DFT results

Formula; Symmetry; Case; Theory; Remark; Result; experimental value
monoclinic BSH; P2₁/m, monoclinic; -; evGW+BSE; -; "electron–hole binding energy of the lowest direct excitonic state 0.968 eV; index of refraction n at a wavelength of 589 nm accounting for electron-hole attraction 1.912"; -
HfSiO4; I41/amd; +3% biaxial strain in the (001) plane, other dimensions held; HSE06+BSE; -; "electron–hole binding energy of the lowest direct excitonic state 1.064 eV; lowest optically allowed excitonic transition energy 6.080 eV; index of refraction n at a wavelength of 589 nm accounting for electron-hole attraction 1.988"; -
AlGaP2O8; C2; -; HSE06+BSE; -; "electron–hole binding energy of the lowest direct excitonic state 1.373 eV; lowest optically allowed excitonic transition energy 6.026 eV; index of refraction n at a wavelength of 589 nm accounting for electron-hole attraction 1.589"; -
α-cristobalite SiO₂; -; under +4.5% shear between [001] and [110]; HSE06+BSE; -; "electron–hole binding energy of the lowest direct excitonic state 1.358 eV; index of refraction n at a wavelength of 589 nm accounting for electron-hole attraction 1.567"; "unstrained SiO2 (low-cristobalite, P41212): refractive index 1.487 (at 589 nm, 298 K, synthetic, mean index, white light, immersion); unstrained SiO2 (α-quartz, P3121): exciton binding energy 0.6 eV (single crystal, approximate, absorption edge minus first exciton peak)"
tetragonal NbLaO₄; -; uniaxially strained by +3% along [001]; G0W0+BSE; doubtful; "electron–hole binding energy of the lowest direct excitonic state 0.959 eV; lowest optically allowed excitonic transition energy 5.859 eV; index of refraction n at a wavelength of 589 nm accounting for electron-hole attraction 2.086"; unstrained NbLaO4 (fergusonite, C2/c): refractive index 2.094 (single crystal, middle principal value)
tetragonal InPO₄; I4̄, tetragonal; -; HSE06+BSE; -; "electron–hole binding energy of the lowest direct excitonic state 1.356 eV; lowest optically allowed excitonic transition energy 4.514 eV; index of refraction n at a wavelength of 589 nm accounting for electron-hole attraction 1.655"; InPO4 (orthorhombic, Cmcm): refractive index 1.608 (least principal value)
BaCa2SeO6; R-3; -; HSE06+BSE; -; "electron–hole binding energy of the lowest direct excitonic state 1.780 eV; lowest optically allowed excitonic transition energy 4.159 eV; index of refraction n at a wavelength of 589 nm accounting for electron-hole attraction 1.935"; -
tetragonal LiS; I4/mmm, tetragonal; -; G0W0+BSE; -; "electron–hole binding energy of the lowest direct excitonic state 0.955 eV; lowest optically allowed excitonic transition energy 2.928 eV; index of refraction n at a wavelength of 589 nm accounting for electron-hole attraction 1.989"; -
monoclinic CH₅NO₂; Pc, monoclinic; -; HSE06+BSE; -; "electron–hole binding energy of the lowest direct excitonic state 3.834 eV; lowest optically allowed excitonic transition energy 5.564 eV; index of refraction n at a wavelength of 589 nm accounting for electron-hole attraction 1.595"; -
ZnAl2O4; Cmcm; -; G0W0+BSE; -; "electron–hole binding energy of the lowest direct excitonic state 0.531 eV; lowest optically allowed excitonic transition energy 5.827 eV; index of refraction n at a wavelength of 589 nm accounting for electron-hole attraction 1.812"; ZnAl2O4 (Fd-3m): refractive index 1.78 (single crystal, at 589 nm, 298 K)
monoclinic AgSeO₂F; P2₁/m, monoclinic; fixed NaSeO₂F cell; HSE06+BSE; -; "electron–hole binding energy of the lowest direct excitonic state 0.960 eV; lowest optically allowed excitonic transition energy 3.141 eV; index of refraction n at a wavelength of 589 nm accounting for electron-hole attraction 1.946"; -
α-CdSO₄; Pmn2₁, orthorhombic; -; HSE06+BSE; -; "electron–hole binding energy of the lowest direct excitonic state 0.846 eV; index of refraction n at a wavelength of 589 nm accounting for electron-hole attraction 1.758"; -